Computed values

Crystal, Space group, Method, Result
MnCo₂Bi, "Immm, No. 71", HSE06, conventional cell volume 120.8 Å³; number of formula units Z 2
CaMgCu, "P-62m, No. 189", r²SCAN, conventional cell volume (9 atoms) 204.1 Å³
CdZnO2, P-6m2, r²SCAN, conventional cell volume (4 atoms) 54.71 Å³; volume per atom 13.68 Å³
L21 Ni₂NbAl, -, rVV10, conventional cell volume (16 atoms) 218.4 Å³; volume per atom 13.65 Å³
PtPd2, Cmcm, PBEsol, conventional cell volume (Z = 4) 176.0 Å³; volume per atom 14.67 Å³
Ba2SrCa2Ge2N6, C2/c, r²SCANh, conventional cell volume 908.4 Å³; number of formula units Z 4; volume per atom 17.47 Å³
V₂F₇, "Pna2₁, No. 33", r²SCAN+U+rVV10, conventional cell volume (36 atoms) 488.5 Å³
ordered Zr₀.₇₅Ti₀.₂₅N, "R-3m, No. 166", r²SCAN, "conventional cell volume (hexagonal axes, 24 atoms) 274.3 Å³; volume per atom 11.43 Å³"